[DFT-r2SCAN] InAl2BN4 (space group #8): cell volume (Z = 2) = 168.3 Å³
[DFT-PBEsol] PdInNiSn2 (space group #156): volume of the unit cell = 96.00 Å³, number of atoms in the cell = 5
[DFT-r2SCAN] InAl3O6 (space group #11): conventional cell volume = 210.6 Å³, number of formula units Z = 2
[PET-OMat-S (machine-learned potential)] Ti2PtN (space group #166): unit cell volume (hexagonal axes, 12 atoms) = 153.9 Å³
[r2SCAN+rVV10] LiBaHfO2N (space group #63): volume of the conventional unit cell (Z = 4) = 321.6 Å³
[DFT-PBEsol] Ga2InBN4 (space group #6): unit cell volume (Z = 1) = 86.52 Å³
[DFT-PBEsol] CsHgBr3 (space group P63mc): conventional cell volume (Z = 2) = 345.3 Å³
[r2SCAN+rVV10] full-Heusler ScCo2Sn: volume of the unit cell (Z = 4) = 233.3 Å³